First-principles data

crystal, symmetry, system, functional, remark, result
(210) ZrMnSi surface, "Pnma, no. 62", -, r²SCAN, "on (210), next to Mn and Zr", energy of NH3's fragments side by side in r2SCAN -1.52 eV
MgCdGe2P4, I-4, at 600 K, r²SCAN, -, lattice thermal conductivity 6.1 W/(m K); isotopically pure lattice thermal conductivity 6.2 W/(m K); lattice thermal conductivity in 100 nm grains 3.0 W/(m K); lattice thermal diffusivity 3.4 mm²/s; isochoric heat capacity 1.80 MJ/(m³ K); heat capacity weighted anharmonic linewidth percent of frequency 1.7
MgMn(CO₃)₂, "R3̄, no. 148", -, r2SCAN+U shifted to the HSE06 gap, -, onset of direct absorption at 1 per μm 5.87 eV; computed onset above band gap 0.22 eV; onset of direct absorption at 10 per μm 6.12 eV; direct absorption at 589 nm 0.00 per μm; efficiency of an ideal solar cell 0.5 μm thick by direct absorption 0.0 %
amorphous Sb50Se25Te25, -, -, r2SCAN+rVV10, a learned potential made the glass, density 5.69 g/cm³
TaZn, "Cmme, no. 67", -, r²SCAN, -, reflectance (450 nm) 48 %; reflectance (550 nm) 55 %; reflectance (633 nm) 56 %; reflectance (650 nm) 56 %
AsTe, "P1̄, no. 2", T/K = 300, r2SCAN+rVV10, -, lattice thermal conductivity within one 100 nm grain (a) 1.1 W/(m K); lattice thermal conductivity within one 100 nm grain (b) 0.55 W/(m K); lattice thermal conductivity within one 100 nm grain (c) 0.59 W/(m K)
HfCuSi2, P4/nmm, -, r²SCAN, -, electron phonon coupling lambda 0.38; three lowest branches share of lambda 19 %; superconducting temperature 0.24 K; superconducting temperature anisotropic 0.27 K; superconducting temperature by McMillan's formula 0.29 K; superconducting temperature by Allen and Dynes formula 0.29 K
Ga₄Al₂AsSb₅, "P1, no. 1", "neutral vacant Ga site (site 2 of 4), 36-atom supercell, elemental reference states", PET-OMat-S (machine-learned potential), -, formation energy 2.19 eV